Computed values

| compound | symmetry | theory | result |
|---|---|---|---|
| Ti2Ru4IrAl3 | P4mm, #99 | r2SCAN+rVV10 | conventional cell volume 136.8 Å³; number of formula units Z 1 |
| GaIn4P2As3 | R3m, #160 | DFT (PBEsol) | conventional cell volume (hexagonal axes) 779.3 Å³; number of formula units Z 3 |
| TlAgNiF4 | I4mm | DFT (PBEsol) | conventional cell volume 201.9 Å³; number of atoms in the cell 14 |
| CaInN | P4/nmm, #129 | r2SCAN meta-GGA | conventional cell volume (Z = 2) 109.6 Å³; volume per atom 18.26 Å³ |
| CsK2Br3 | P-3m1, #164 | mBEEF | conventional cell volume 245.3 Å³; number of formula units Z 1; volume per atom 40.89 Å³ |
| MgZnLa2In2 | Immm, #71 | SOGGA | conventional cell volume 314.5 Å³; number of formula units Z 2 |
| D023 MnPd3 | - | r2SCAN meta-GGA | conventional cell volume 237.8 Å³; number of atoms in the cell 16 |
| WRePt2 | Pmm2, #25 | r2SCAN meta-GGA | conventional cell volume (Z = 1) 60.08 Å³ |